{"formula": "Ce2AsTe3", "sg": "P-4m2", "xc": "r2SCAN+rVV10", "density of states at the Fermi energy [per eV per atom]": 0.31}
{"formula": "Ca2FeIr2", "sg": "Immm, no. 71", "xc": "r2SCAN meta-GGA", "density of states at the Fermi energy [per eV per atom]": 0.83}